compound & symmetry & case & theory & remark & result \\
\hline
BaSrGa4O8 & Imm2 & at 600 K & r2SCAN meta-GGA & - & lattice thermal conductivity along the a axis 1.3 W/m·K; κ$_{ph}$ ∥ b 1.4 W/m·K; κ$_L$,c 1.3 W/m·K \\
InSe$_3$Si & P-31m & at 600 K & r2SCAN+rVV10 & - & phonon thermal conductivity 1.7 W/m·K; isotopically pure κ$_{ph}$ 1.7 W/m·K; polycrystalline lattice thermal conductivity (100 nm grain size) 1.2 W/m·K; lattice component of thermal diffusivity 1.0 mm²/s; heat capacity at constant volume (C$_v$) 1.62 MJ/(m³ K); heat-capacity-weighted anharmonic linewidth (% of frequency) 3.9 \\
HgCdS2 & P-4m2 & at 300 K & r2SCAN+rVV10 & - & phonon thermal conductivity 1.0 W/m·K; isotopically pure κ$_{ph}$ 1.1 W/m·K; polycrystalline lattice thermal conductivity (100 nm grain size) 0.94 W/m·K; lattice component of thermal diffusivity 0.68 mm²/s; heat capacity at constant volume (C$_v$) 1.53 MJ/(m³ K); heat-capacity-weighted anharmonic linewidth (% of frequency) 5.3 \\
GePtSe$_4$ & C2/m & at 600 K & r2SCAN+rVV10 & - & phonon thermal conductivity 7.0 W/m·K; isotopically pure κ$_{ph}$ 7.2 W/m·K; polycrystalline lattice thermal conductivity (100 nm grain size) 4.9 W/m·K; lattice component of thermal diffusivity 3.8 mm²/s; heat capacity at constant volume (C$_v$) 1.84 MJ/(m³ K); heat-capacity-weighted anharmonic linewidth (% of frequency) 1.6 \\
SrIn2N2 & P63/mmc & at 600 K & r2SCAN meta-GGA & - & phonon thermal conductivity 6.5 W/m·K; isotopically pure κ$_{ph}$ 6.5 W/m·K; polycrystalline lattice thermal conductivity (100 nm grain size) 4.7 W/m·K; lattice component of thermal diffusivity 2.9 mm²/s; heat capacity at constant volume (C$_v$) 2.26 MJ/(m³ K); heat-capacity-weighted anharmonic linewidth (% of frequency) 4.2 \\
BiInO$_3$ (bismuth indate) & Pnma & at 300 K & r2SCAN meta-GGA & - & phonon thermal conductivity 2.7 W/m·K; isotopically pure κ$_{ph}$ 2.7 W/m·K; polycrystalline lattice thermal conductivity (100 nm grain size) 2.1 W/m·K; lattice component of thermal diffusivity 1.0 mm²/s; heat capacity at constant volume (C$_v$) 2.55 MJ/(m³ K); heat-capacity-weighted anharmonic linewidth (% of frequency) 4.3 \\
AgAsIn$_2$Te$_2$ & I-4m2 & at 300 K & r2SCAN+rVV10 & - & phonon thermal conductivity 2.0 W/m·K; isotopically pure κ$_{ph}$ 2.0 W/m·K; polycrystalline lattice thermal conductivity (100 nm grain size) 1.4 W/m·K; lattice component of thermal diffusivity 1.6 mm²/s; heat capacity at constant volume (C$_v$) 1.27 MJ/(m³ K); heat-capacity-weighted anharmonic linewidth (% of frequency) 4.7 \\
P$_2$S$_6$SbTl & P2$_1$ & at 300 K & r2SCAN+rVV10 & - & phonon thermal conductivity 0.56 W/m·K; isotopically pure κ$_{ph}$ 0.56 W/m·K; polycrystalline lattice thermal conductivity (100 nm grain size) 0.44 W/m·K; lattice component of thermal diffusivity 0.38 mm²/s; heat capacity at constant volume (C$_v$) 1.49 MJ/(m³ K); heat-capacity-weighted anharmonic linewidth (% of frequency) 3.9 \\
MgSb4Te7 & P-3m1 & at 300 K & r2SCAN+rVV10 & - & phonon thermal conductivity 1.3 W/m·K; isotopically pure κ$_{ph}$ 1.3 W/m·K; polycrystalline lattice thermal conductivity (100 nm grain size) 1.1 W/m·K; lattice component of thermal diffusivity 0.99 mm²/s; heat capacity at constant volume (C$_v$) 1.27 MJ/(m³ K); heat-capacity-weighted anharmonic linewidth (% of frequency) 3.5 \\
copper niobium oxide Cu$_3$Nb$_2$O$_8$ & P-1 & at 600 K & r2SCAN meta-GGA & - & lattice thermal conductivity along the a axis 2.1 W/m·K; κ$_{ph}$ ∥ b 1.7 W/m·K; κ$_L$,c 2.1 W/m·K \\
M-neodymium tantalate & - & at 600 K & r2SCAN meta-GGA & - & lattice thermal conductivity along the a axis 2.6 W/m·K; κ$_{ph}$ ∥ b 2.0 W/m·K; κ$_L$,c 2.8 W/m·K \\
barium thulium sulfide BaTm$_2$S$_4$ & Pnma & at 600 K & r2SCAN+rVV10 & - & lattice thermal conductivity along the a axis 1.6 W/m·K; κ$_{ph}$ ∥ b 2.9 W/m·K; κ$_L$,c 1.6 W/m·K \\
olivine CoMgO$_4$Si & - & at 300 K & r2SCAN+U & - & lattice thermal conductivity along the a axis 5.3 W/m·K; κ$_{ph}$ ∥ b 8.9 W/m·K; κ$_L$,c 10 W/m·K \\
Li4Ga3Si3O12Br & P-43n & at 600 K & r2SCAN meta-GGA & - & phonon thermal conductivity 3.3 W/m·K; isotopically pure κ$_{ph}$ 3.4 W/m·K; polycrystalline lattice thermal conductivity (100 nm grain size) 2.3 W/m·K; lattice component of thermal diffusivity 1.2 mm²/s; heat capacity at constant volume (C$_v$) 2.70 MJ/(m³ K); heat-capacity-weighted anharmonic linewidth (% of frequency) 3.8 \\
InO$_6$TeY & P-31c & at 600 K & r2SCAN meta-GGA & - & phonon thermal conductivity 4.5 W/m·K; isotopically pure κ$_{ph}$ 4.5 W/m·K; polycrystalline lattice thermal conductivity (100 nm grain size) 3.2 W/m·K; lattice component of thermal diffusivity 1.5 mm²/s; heat capacity at constant volume (C$_v$) 2.90 MJ/(m³ K); heat-capacity-weighted anharmonic linewidth (% of frequency) 2.5 \\
M'-type thulium tantalate & - & at 600 K & r2SCAN meta-GGA & - & phonon thermal conductivity 3.2 W/m·K; isotopically pure κ$_{ph}$ 3.2 W/m·K; polycrystalline lattice thermal conductivity (100 nm grain size) 2.7 W/m·K; lattice component of thermal diffusivity 1.0 mm²/s; heat capacity at constant volume (C$_v$) 3.22 MJ/(m³ K); heat-capacity-weighted anharmonic linewidth (% of frequency) 4.6 \\
FeAl$_6$ intermetallic & Cmcm & at 600 K & r2SCAN meta-GGA & metallic, and in good metals electrons carry most of the heat; by r2SCAN, their part is 18 W/(m K) at 300 K; the lattice part leaves out scattering by electrons, so may be too high & phonon thermal conductivity 2.3 W/m·K; isotopically pure κ$_{ph}$ 2.3 W/m·K; polycrystalline lattice thermal conductivity (100 nm grain size) 2.1 W/m·K; lattice component of thermal diffusivity 0.84 mm²/s; heat capacity at constant volume (C$_v$) 2.73 MJ/(m³ K); heat-capacity-weighted anharmonic linewidth (% of frequency) 5.3 \\
half-Heusler LuNiSb & F-43m & at 600 K & r2SCAN meta-GGA & - & phonon thermal conductivity 5.3 W/m·K; isotopically pure κ$_{ph}$ 5.4 W/m·K; polycrystalline lattice thermal conductivity (100 nm grain size) 3.8 W/m·K; lattice component of thermal diffusivity 2.6 mm²/s; heat capacity at constant volume (C$_v$) 2.04 MJ/(m³ K); heat-capacity-weighted anharmonic linewidth (% of frequency) 1.9 \\
CdGeLi$_2$O$_4$ & Pmn2$_1$ & at 600 K & r2SCAN meta-GGA & - & phonon thermal conductivity 3.3 W/m·K; isotopically pure κ$_{ph}$ 3.3 W/m·K; polycrystalline lattice thermal conductivity (100 nm grain size) 2.5 W/m·K; lattice component of thermal diffusivity 0.99 mm²/s; heat capacity at constant volume (C$_v$) 3.27 MJ/(m³ K); heat-capacity-weighted anharmonic linewidth (% of frequency) 4.5 \\
LaN$_2$P & C2/c & at 600 K & r2SCAN meta-GGA & - & lattice thermal conductivity along the a axis 2.4 W/m·K; κ$_{ph}$ ∥ b 1.9 W/m·K; κ$_L$,c 2.7 W/m·K \\
α-AlBaCaF$_7$ & - & at 300 K & r2SCAN meta-GGA & - & phonon thermal conductivity 1.5 W/m·K; isotopically pure κ$_{ph}$ 1.5 W/m·K; polycrystalline lattice thermal conductivity (100 nm grain size) 1.3 W/m·K; lattice component of thermal diffusivity 0.59 mm²/s; heat capacity at constant volume (C$_v$) 2.56 MJ/(m³ K); heat-capacity-weighted anharmonic linewidth (% of frequency) 3.7 \\
calcium molybdenum nitride CaMoN$_3$ & C2/m & at 300 K & r2SCAN meta-GGA & - & phonon thermal conductivity 7.4 W/m·K; isotopically pure κ$_{ph}$ 7.5 W/m·K; polycrystalline lattice thermal conductivity (100 nm grain size) 5.2 W/m·K; lattice component of thermal diffusivity 3.4 mm²/s; heat capacity at constant volume (C$_v$) 2.18 MJ/(m³ K); heat-capacity-weighted anharmonic linewidth (% of frequency) 1.9 \\
AlCuSSe & I2$_1$2$_1$2$_1$ & at 300 K & r2SCAN meta-GGA & - & phonon thermal conductivity 5.2 W/m·K; isotopically pure κ$_{ph}$ 5.2 W/m·K; polycrystalline lattice thermal conductivity (100 nm grain size) 2.3 W/m·K; lattice component of thermal diffusivity 2.8 mm²/s; heat capacity at constant volume (C$_v$) 1.86 MJ/(m³ K); heat-capacity-weighted anharmonic linewidth (% of frequency) 2.7 \\
monoclinic cerium niobate & - & at 600 K & r2SCAN+U & - & phonon thermal conductivity 1.8 W/m·K; isotopically pure κ$_{ph}$ 1.8 W/m·K; polycrystalline lattice thermal conductivity (100 nm grain size) 1.7 W/m·K; lattice component of thermal diffusivity 0.64 mm²/s; heat capacity at constant volume (C$_v$) 2.82 MJ/(m³ K); heat-capacity-weighted anharmonic linewidth (% of frequency) 7.4 \\